Calculated properties

Formula; Space group; System; Method; Result
AgScSe2; P-3m1, No. 164; -; r2SCAN+rVV10; V/N 21.4 Å³/atom
(110) ScNbGa2 surface; P4/mmm, No. 123; 10.2 Å film; DFT (PBEsol); electronic density of states near the Fermi level (within about 0.2 eV) 0.727 states/eV per atom
SmZr2F11; Ibam, No. 72; -; r2SCAN, of the electrons alone, at long wavelengths; "optical refractive index 1.530; optical birefringence 0.039"
Ga3Al2P4As; Imm2; (100) surface, 3.9 Å film; DFT (PBE); "mean nearest-neighbor separation 2.319 angstrom; film thickness (nucleus to nucleus) 2.814 angstrom; smallest interatomic separation 2.301 angstrom"
Nb3GaC2; R3m; -; PBEsol, harmonic; "softest optical mode frequency at q = 0 in GGA-PBEsol (negative if unstable) 104 cm-1; PBEsol wavenumber of the highest mode at q = 0 with no LO-TO correction 653 cm-1; min ωph(q) over cell-doubling q (PBEsol, < 0 if imaginary) 63 cm-1; PBEsol minimum phonon frequency ω_min (negative if imaginary, otherwise set to 0) 0 cm-1; upper edge of the PBEsol phonon spectrum 665 cm-1; average phonon frequency (PBEsol) 338 cm-1"
RuWMo2; Fm-3m; -; PET-MAD-S 1.6 (machine-learned potential); V/N 15.3 Å³/atom
KP8; P1, No. 1; -; r2SCAN meta-GGA; V/N 27.6 Å³/atom
OsGeP4; C2/c, No. 15; -; HSE06 hybrid DFT; calculated bandgap energy 1.92 eV